First-principles data

Calculations on InKI$_{3}$ [R3] with PET-OMAD-S+D3(BJ) (machine-learned potential) yield a unit cell volume (hexagonal axes) of 1184 Å³ and a number of formula units Z of 6.

With DFT-LDA, we obtain for Rb$_{2}$AsSnH [P2$_{1}$/m] a unit cell volume of 294.4 Å³ and a number of atoms in the cell of 10.

With r²SCAN+rVV10, we obtain for LiYZrON2 [P3m1] a unit cell volume (Z = 1) of 73.74 Å³.

Calculations on AlInGa4Se3S3 [Cm] with r²SCAN+D3(BJ) yield a unit cell volume (Z = 2) of 571.2 Å³.

Calculations on WNbSe$_{5}$ [P2$_{1}$/m] with rev-vdW-DF2 yield a unit cell volume of 304.5 Å³ and a number of formula units Z of 2.

With PET-OMat-S (machine-learned potential), we obtain for ScPtCuGa [F-43m] a unit cell volume (Z = 4) of 252.5 Å³ and a volume per atom of 15.78 Å³.

Calculations on Ti$_{3}$YO$_{6}$ [R3] with r²SCAN yield a unit cell volume (hexagonal axes, Z = 3) of 336.6 Å³.

Calculations on Nb$_{5}$Ge$_{4}$ [Pnma] with GGA-PBEsol yield a unit cell volume of 590.8 Å³ and a number of formula units Z of 4.

With r²SCAN, we obtain for SnSc$_{2}$C MAX phase a unit cell volume (8 atoms) of 145.9 Å³.

With r²SCAN, we obtain for TlNi$_{2}$Fe$_{2}$ [R$\bar{3}$m] a unit cell volume (hexagonal axes, 15 atoms) of 203.2 Å³.

With SevenNet-l3i5 (machine-learned potential), we obtain for Ir$_{6}$WMoGe$_{8}$ [R3] a unit cell volume (hexagonal axes) of 729.7 Å³ and a number of atoms in the cell of 48.

Calculations on LaPt3Zn2 [P6/mmm] with GGA-PBEsol yield a unit cell volume of 105.6 Å³ and a number of formula units Z of 1.

Calculations on SiC$_{7}$ [P$\bar{4}$3m] with MACE-MPA-0 (machine-learned potential) yield a unit cell volume (8 atoms) of 54.65 Å³.

With r²SCAN, we obtain for Al$_{12}$Mg$_{16}$Y [R3m] a unit cell volume (hexagonal axes) of 1734 Å³ and a number of formula units Z of 3.

With r²SCAN, we obtain for SnTe$_{2}$ [Pa$\bar{3}$] a unit cell volume of 438.9 Å³ and a number of formula units Z of 4.

With DFT-LDA, we obtain for Al$_{3}$InSe$_{4}$ [P6$_{3}$mc] a unit cell volume of 398.4 Å³ and a number of atoms in the cell of 16.

With MACE-MPA-0 (machine-learned potential), we obtain for TaLaN$_{2}$O [P3$_{2}$21] a unit cell volume of 201.4 Å³ and a number of formula units Z of 3.

Calculations on TaSiC$_{2}$ [P3m1] with PET-OMAD-S (machine-learned potential) yield a unit cell volume (Z = 2) of 97.44 Å³ and a volume per atom of 12.18 Å³.

With r²SCAN+SOC, we obtain for ZrWGe$_{2}$ [P$\bar{6}$m2] a unit cell volume (Z = 1) of 69.95 Å³ and a volume per atom of 17.49 Å³.

Calculations on VNb$_{2}$Mg$_{2}$O$_{8}$ [C2/c] with r²SCAN+U yield a unit cell volume (Z = 4) of 581.4 Å³.

With SevenNet-l3i5 (machine-learned potential), we obtain for Al$_{4}$NiAg$_{2}$Ir [Pmm2] a unit cell volume (Z = 1) of 124.0 Å³.

Calculations on CuSb$_{2}$GaSe$_{5}$ [P3m1] with optB88-vdW yield a unit cell volume (9 atoms) of 218.2 Å³.

With SevenNet-0+D3(BJ) (machine-learned potential), we obtain for ScIn2AlO6 [Cm] a unit cell volume of 239.8 Å³ and a number of atoms in the cell of 20.

Calculations on Re$_{4}$S$_{4}$Te$_{3}$Se [R3m] with rMS-RPBEl yield a unit cell volume (hexagonal axes) of 757.0 Å³ and a number of atoms in the cell of 36.